DFT results

Q: What does DFT-PBEsol give for Ir2CrMn in No. 10?
A: The formation energy is -0.25 eV/atom.

Task: estimate the DFT-r2SCAN result for PtPd5La2 in No. 55.
Answer: calculated band gap with spin-orbit coupling 0.00 eV

Task: estimate the DFT-r2SCAN result for ZnAu7Ca2 in No. 115.
Answer: width of hyperbolic range 0.00 eV and mean interband ε2 from 800 to 2500 nm 32

Q: What does DFT-r2SCAN give for Zn5Zr4Sc in No. 123?
A: The permittivity at 633 nm (ε1) is 6.5 and the permittivity at 633 nm (ε2) is 26.

Q: What does the study of a defect (r²SCAN+rVV10, against HSE06's band edges) give for a Si substitutional on Te (SiTe) in Be4CdTe5 in No. 119?
A: The defect's formation energy in mid-gap, under the growth that favours it is 1.25 eV.

Q: What does DFT-HSE06 give for LaAsSe in No. 11?
A: The calculated band gap is 0.00 eV.

Q: What does DFT-r2SCAN give for hexagonal diamond Sn in No. 194?
A: The formation energy is 0.02 eV/atom.
Experiment gives Sn (grey, Fd-3m) a formation enthalpy of -2 kJ/mol, or -0.021 eV/atom (298 K).

Task: estimate the DFT-HSE06 result for BiAgSrBa in No. 216 (-2% biaxial strain in the (111) plane) (remark: doubtful: the gap is so narrow that the bands may be crossed or inverted).
Answer: calculated smallest direct gap 0.500 eV

Task: estimate the r²SCAN+rVV10 result for amorphous gallium silicon indium zinc oxide (Ga0.61Si0.24In0.08Zn0.07O1.585) (remark: a learned potential made the glass).
Answer: density 4.50 g/cm³

Task: estimate the Boltzmann equation in r²SCAN+rVV10, with Y's mass set to 45 result for Sc3YS6 in No. 148 (temperature: 300, mass of: Y, mass: 45.0).
Answer: share of the lattice thermal conductivity that is tunnelling between modes at 300 K by the Boltzmann equation in r2SCAN, with one element's mass changed 14.19 %, share of the heat-carrying phonons' scattering that is by four-phonon collisions at 300 K by the Boltzmann equation in r2SCAN, with one element's mass changed 7.0 %, free path beyond which half of the heat is carried at 300 K by the Boltzmann equation in r2SCAN, with one element's mass changed 59.8 nm, lattice thermal conductivity along a at 300 K by the Boltzmann equation in r2SCAN, with one element's mass changed 3.58 W/(m K), lattice thermal conductivity along b at 300 K by the Boltzmann equation in r2SCAN, with one element's mass changed 3.58 W/(m K) and lattice thermal conductivity along c at 300 K by the Boltzmann equation in r2SCAN, with one element's mass changed 3.78 W/(m K)

Q: What does DFT-HSE06 give for diffusion of the B_Si-v_Si complex in Si (-1 charge state, unpaired electrons: 2) (remark: this method missed its lab check)?
A: The migration barrier (in all three dimensions) is 2.24 eV.

Q: What does DFT-r2SCAN give for Y2B3C2 in Cmmm?
A: The superconducting gap is 0.56 meV, the gap spread is 44 %, the London penetration depth is 52 nm, the coherence length is 140 nm, the Sommerfeld coefficient with phonon enhancement is 7.6 mJ/(K² mol of formula units) and the states of both spins at Fermi level is 0.30 per eV per atom.

Q: What does DFT-r2SCAN give for Li7N2H in No. 166?
A: The quadrupole coupling size (H) is 0.0051 MHz and the highest NQR line (H) is 0.0039 MHz.

Task: estimate the r²SCAN+rVV10 result for Tl5AsSe in No. 11.
Answer: states at the Fermi level per eV per atom of its element (Tl 6s) 0.027, states at the Fermi level per eV per atom of its element (Tl 6p) 0.14, states at the Fermi level per eV per atom of its element (As 4s) 0.035, states at the Fermi level per eV per atom of its element (As 4p) 0.25 and states at the Fermi level per eV per atom of its element (Se 4p) 0.086

Q: What does r²SCAN+D4 give for calomel (HgCl)?
A: The highest phonon at Γ with LO-TO splitting is 279 cm⁻¹.

Task: estimate the r²SCAN+rVV10 result for Ni5SiS2 in I4/mmm.
Answer: mean Bader basin volume (Ni) 10.5 Å³, mean Bader basin volume (Si) 10.7 Å³ and mean Bader basin volume (S) 20.6 Å³

Task: estimate the DFT-HSE06 result for PdSr2H4 in No. 139.
Answer: calculated band gap 1.33 eV

Task: estimate the DFT-r2SCAN result for the (001) surface of Sc2FeAl4Ge2 in I4/mmm (9.4 Å film) (remark: doubtful).
Answer: density of states within about 0.2 eV of the Fermi level 0.233 states/eV per atom

Q: What does DFT-HSE06 give for SrLiP in No. 187?
A: The lowest optical phonon at the zone centre (negative if imaginary) is 131.1 cm⁻¹.

Q: What does r²SCAN+rVV10 shifted to the HSE06 gap give for Cs2Se2 in Pbam?
A: The refractive index at long wavelengths is 2.07, the electronic permittivity is 4.30, the refractive index at 589 nm is 2.20, the birefringence at long wavelengths is 0.231, the birefringence at 589 nm is 0.327 and the onset of direct absorption at 1 per μm is 2.66 eV.

Task: estimate the r²SCAN+U+rVV10 result for SnMnZn2O6 in No. 5.
Answer: calculated band gap 1.83 eV

Task: estimate the DFT-HSE06 result for P_Si substitutional impurity at the Er3Si5(11-21)∥Si(001) interface (1.69×10¹⁴ per cm²) (remark: a lone dopant may differ; an idealized interface; the same calculation in r2SCAN failed its lab check).
Answer: electron barrier 0.73 eV and hole barrier 0.42 eV

Q: What does r²SCAN+rVV10 give for BiSrF6 in No. 166?
A: The states at Fermi level with spin-orbit coupling is 0.15 per eV per atom.

Q: What does DFT-HSE06 give for PtNiAl3 in No. 156?
A: The bulk modulus is 152 GPa.

Q: What does DFT-r2SCAN give for Cu5Zn in Amm2?
A: The absorption of a small sphere in water (400 to 700 nm) is 22 μm²/μm³ and the absorption of a small sphere in water (700 to 1350 nm) is 2.3 μm²/μm³.

Task: estimate the DFT-r2SCAN result for Ni2FeMnB3 in No. 62.
Answer: formation energy -0.28 eV/atom

Q: What does r²SCAN + spin-orbit coupling give for InBiO3 in No. 54?
A: The r2SCAN gap with the coupling is 1.74 eV.

Q: What does r²SCAN with HSE06 band edges give for Mg on Cu's site in CuBeGaSe3 in Cm (in the growth that favours it most)?
A: The formation energy with Fermi level in mid gap is 0.82 eV.

Q: What does DFT-PBEsol give for Mn3Al in Fm-3m (remark: not the ground state; without LO-TO splitting)?
A: The highest zone-center phonon frequency is 403 cm-1.

Q: What does DFT-r2SCAN give for Cu5Pt5Y2 in No. 47?
A: The mean Bader charge (Y) is 1.91 e, the mean Bader charge (Pt) is -0.82 e and the mean Bader charge (Cu) is 0.06 e.

Q: What does PET-MAD-S 1.6 (machine-learned potential) give for Mo8W in No. 139?
A: The lowest optical phonon at the zone centre (negative if imaginary) is 101.0 cm⁻¹.

Task: estimate the DFT-r2SCAN result for Sc5Co2RhIn2 in P4/mbm.
Answer: Curie Weiss temperature 248 K